* tetragonal Cl6Rb2W in I4/mmm: r2SCAN+rVV10 total magnetic moment 0.00 μB per formula unit
* hexagonal Ga3O9ScY2 in P63cm: HSE06 magnetic moment 0.00 μB per formula unit
* CeRu4P12 in Im-3: SCAN (remark: in its own antiferromagnetic order) magnetic moment 0.00 μB/formula unit
* cubic CaFe3O12Ti4 in Im-3: r2SCAN+U (remark: the magnetic order is undecided) total spin moment 12.0 μB/formula unit
* NaPbAs in P63mc: r²SCAN net magnetic moment per formula unit 0.00 μB
* orthorhombic B2NiW2 in Immm: r²SCAN net moment per formula unit 0.00 μB
* Zr2Fe3Al in P63/mmc: r²SCAN magnetic moment 0.00 μB per formula unit
* hexagonal Fe3Te3Tl in P63/m: r²SCAN net magnetic moment 6.00 μB per formula unit
* orthorhombic Cu2InY6 in Immm: r²SCAN total spin moment 0.47 μB per formula unit
* tetragonal Co3Fe2Pd in P4mm: r²SCAN (remark: another spin order may be lower) net magnetic moment 12.06 μB per formula unit
* orthorhombic BaO3Tl in Imma: r²SCAN total magnetic moment 0.00 μB per formula unit
* Mo2PtAs in C2/m: r²SCAN total spin moment per formula unit 0.00 μB